crystal  space group  theory  remark  magnetic moment per formula unit [μB]
GaLiO2  I-42d, tetragonal  r2SCANh  -  0.00
L10 PtFe  P4/mmm, tetragonal  PBEsol+SOC  -  3.15
Al2Au3  Pnma, orthorhombic  r²SCAN  -  0.00
BeZn3Se4  P-43m, cubic  r2SCAN+rVV10  -  0.00
Ga2InSb2As  Cmc2_1, orthorhombic  r2SCAN+rVV10  -  0.00
MnFeVSb2(PO4)6  P1  r2SCAN+U  the magnetic order is undecided  10.00
ZrGeTe3  Pnma, orthorhombic  r2SCAN+D4  -  0.00
MoZr2Y2H6  I4/mmm, tetragonal  PBEsol  -  0.00
TaCl3  C2/m  optB88-vdW  -  0.00
Na8La2O10  R3m, rhombohedral  r²SCAN  -  0.00
NpAc6O12  R-3, rhombohedral  r²SCAN  -  1.00
ZnZrGe  I4/mmm, tetragonal  r²SCAN  -  0.00